Y3Rh9Si2Bi3 (P-62m) was studied in DFT-r2SCAN, where its spectral extent of optical hyperbolicity equals 0.00 eV and its avg. Im ε_inter for λ from 800 to 2500 nm equals 36. Within DFT-r2SCAN, RhRb₄O₅ (I4) is found to have an average volume per atom of 20 Å³ per atom. Within r²SCAN, from the optical spectrum, Ti2SiN (P63/mmc) is found to have an ω_p,intra of 4.94 eV. Mg4Se3S (R3m) was studied in r²SCAN+rVV10, where its avg. Bader charge (Mg) equals 1.66 e, its avg. Bader charge (Se) equals -1.65 e and its avg. Bader charge (S) equals -1.68 e. BeTl₂I₄ (P2₁) was studied in r²SCAN+rVV10, where its occupation n_6s per Tl atom equals 2.0, its thallium 6s band centre (filled states only, valence band top at zero) equals -3.97 eV, its occupation n_6p per Tl atom equals 0.9, its occupation n_5p per I atom equals 5.2 and its iodine 5p band centre (filled states only, valence band top at zero) equals -1.53 eV. Within r²SCAN+rVV10, a (0001)-oriented surface of Cd₂LaCsTe₂S₂ (R-3m) is found to have a specific surface energy of 0.4 J m-2. Within r²SCAN+rVV10+SOC, Bi₂BaS₄ (R-3m) is found to have a hole conductivity effective mass (directional harmonic mean) of 0.564 m_e. Within r²SCAN+U, a (001)-oriented surface of CrMnF₄ (P2₁/c) (F-terminated, with F and MnCr beneath) is found to have a specific surface energy of 0.4 J m-2. Within DFT-HSE06, a neutral Ti vacancy in PbTi2O5 (Pmmn) (32-atom cell, from the pure elements) is found to have a ΔE_f of 13.2 eV. NiCo₃ (Pm-3m) was studied in HISS (remark: doubtful: the cell isn't fully relaxed), where its mean density of states in a window of roughly ±0.2 eV centred on E_F equals 0.332 states/eV per atom, its spin polarization near E_F equals -45.31 % and its maximum atom-resolved spin moment equals 2.053 μ_B. Within DFT-r2SCAN, La2PdPt4Sn3 (P-4m2) is found to have a N(E_F) with SOC of 0.60 per eV per atom. Within DFT-r2SCAN, RuMoV (P4/nmm) is found to have a product of resistivity and electron mean free path along the least favourable axis of 13.0 ×10⁻¹⁶ Ω m². ordered Mg₀.₅Zn₀.₅S (P-4m2) was studied in DFT-r2SCAN, where its specific heat c at T = 300 K equals 0.580 J g⁻¹ K⁻¹. Within a dielectric-dependent hybrid+SOC, the β-Al₁.₅In₀.₅O₃–β-Al₀.₂₅Ga₁.₇₅O₃ heterointerface, (010) orientation, at the in-plane lattice constant of β-Ga₂O₃ (remark: this method failed a lab check: barrier for holes) is found to have a band offset VBM(first layer) − VBM(second layer) of -0.259 eV. Ni8Sn (I4/mmm) was studied in HSE03 (remark: doubtful: it relaxed to a cell whose proportions differ from the given one's by over 8%), where its mean density of states in a window of roughly ±0.2 eV centred on E_F equals 0.374 states/eV per atom, its spin polarization near E_F equals -23.88 % and its maximum atom-resolved spin moment equals 0.819 μ_B. Ge on Sn's site in Mg2SnGeN4 (Pmn21) (in equilibrium with the phases into which the crystal would decompose) was studied in r²SCAN with HSE06 band edges, where its defect formation energy at the valence band maximum (q = 0) equals 0.38 eV. Within DFT-PBEsol, Rh₂UGe₂ (I4/mmm) (under uniaxial strain of +2.4% in the [100] direction, other dimensions fixed) is found to have a mean density of states in a window of roughly ±0.4 eV centred on E_F of 1.637 states/eV per atom, a maximum atom-resolved spin moment of 2.026 μ_B, a strain energy of 5.945 meV per atom and a uniaxial stress (+ tensile, − compressive) of 4.612 GPa. A (110)-oriented surface of Co₂CaBaF₈ (P-1) (terminated by 2 F, with F beneath) was studied in r²SCAN+U, where its E − E_VBM of occupied surface states equals 0.22 eV and its half the trace of the surface stress tensor (tensile positive) equals 1.1 N/m. AgMo₃ (Pm-3n) was studied in DFT-r2SCAN, where its mean density of states in a window of roughly ±0.2 eV centred on E_F equals 0.693 states/eV per atom. A Cd-on-Au substitution (Cd_Au) in Al₃Au₂Y₃ (P31m) (1 out of 6) was studied in DFT-HSE06, where its mean density of states in a window of roughly ±0.4 eV centred on E_F equals 0.506 states/eV per atom. Al₂AuPtTi₂ (P-6m2) was studied in DFT-r2SCAN, where its magnon bandwidth W equals 310 meV. Within DFT-r2SCAN, Zr₃N₂ (R-3c) is found to have an electric field gradient V_zz at Zr of 7.32 ×10²¹ V/m², a zirconium electric field gradient (EFG) asymmetry parameter of 0.45, a magnitude of C_Q(Zr) of 31.2 MHz, a highest Zr NQR frequency of 9.01 MHz, an electric field gradient V_zz at N of -0.61 ×10²¹ V/m² and a nitrogen electric field gradient (EFG) asymmetry parameter of 0.00. Within DFT-HSE06, a (11-20)-oriented surface of In₂Mg₇ (P-31m) (thickness t = 11.0 Å) is found to have an E_vac − E_F of 3.6 eV. Within PET-OMat-S (machine-learned potential), MgZn3S3Te (R3m) is found to have an E_f of -0.8 eV per atom.